Cu₂CdSnSe₃S [Cm] by PBEsol => shear modulus (Hill average) 22.40 GPa, Young's modulus (Hill average) 60.31 GPa, highest zone-centre vibration of the computed cell 305.0 cm⁻¹, energy of mixing from Cu2CdSnSe4 and Cu2CdSnS4 in the I-42m structure 1.558 meV/atom, Poisson's ratio (Hill average) 0.346, longitudinal speed of sound in a polycrystal 4.114 km/s
Ni₃Zn₃Ga [R-3m] by PET-OMat-S (machine-learned potential) => shear modulus (Hill average) 37.13 GPa, Young's modulus (Hill average) 101.4 GPa, elastic constant C11 217.4 GPa, elastic constant C12 97.45 GPa, elastic constant C13 67.37 GPa, elastic constant C33 231.6 GPa
chalcopyrite CuBSe₂ [I-42d] by PBEsol => shear modulus (Hill average) 52.43 GPa, Young's modulus (Hill average) 134.1 GPa, elastic constant C11 152.5 GPa, elastic constant C12 77.38 GPa, elastic constant C13 78.10 GPa, elastic constant C33 139.7 GPa
Pb₅Bi₂OSe [P4/mmm] by MACE-MPA-0 (machine-learned potential) => shear modulus (Hill average) 14.25 GPa, Young's modulus (Hill average) 38.71 GPa, elastic constant C11 77.55 GPa, elastic constant C12 33.32 GPa, elastic constant C13 27.78 GPa, elastic constant C33 76.45 GPa